First-principles data

At the DFT (r2SCAN) level, ThUBiN [P4/nmm] shows a largest site-resolved magnetic moment of 2.21 μ_B, a saturation magnetization of 0.00 T, an abs(P(EF)) of 0.0 % and a min(E_non-FM) − EFM of -7 meV per magnetic atom.